Within DFT-r2SCAN, a neutral missing nitrogen atom ($\mathrm{Va_{N}}$) in trigonal Ti$_{3}$VAl$_{2}$N$_{2}$ in No. 156 (N-rich) is found to have a formation enthalpy of 4.17 eV.
monoclinic La$_{3}$Ti$_{2}$Ge$_{4}$N$_{11}$ in No. 7 was studied in DFT-r2SCAN, where its volume equals 14.6 Å³/atom.
monoclinic CsMgSbTe$_{3}$ in No. 11 was studied in r2SCAN+rVV10, where its Cs 5p electron count per atom (filled states) equals 6.0, its mean energy of the filled cesium 5p states measured from the valence band edge equals -8.62 eV, its Sb 5s electron count per atom (filled states) equals 1.9, its mean energy of the filled antimony 5s states measured from the valence band edge equals -8.29 eV, its Sb 5p electron count per atom (filled states) equals 2.7 and its Te 5s electron count per atom (filled states) equals 1.9.
tetragonal Ba$_{2}$AuScO$_{4}$ in No. 123 was studied in DFT-r2SCAN, where its vibrational Helmholtz free energy at 50 K equals 46 meV atom⁻¹, its vibrational Helmholtz free energy at 100 K equals 43 meV atom⁻¹, its vibrational Helmholtz free energy at 200 K equals 26 meV atom⁻¹, its vibrational Helmholtz free energy at 298 K equals 0.0 meV atom⁻¹, its vibrational Helmholtz free energy at 600 K equals -119 meV atom⁻¹ and its vibrational Helmholtz free energy at 1000 K equals -335 meV atom⁻¹.